Formula  Symmetry  Theory  Result
Y2CoSe2F4  No. 164  r²SCAN+rVV10  ρ 5.79 g cm⁻³; formation energy with respect to competing phases 76 meV atom⁻¹; cohesive energy 5.60 eV/atom
MgNiF4  I41md  r²SCAN+U  elastic stiffness C11 227 GPa; elastic stiffness C12 23.5 GPa; elastic stiffness C13 80.2 GPa; elastic stiffness C33 210 GPa; elastic stiffness C44 50.4 GPa; elastic stiffness C66 18.7 GPa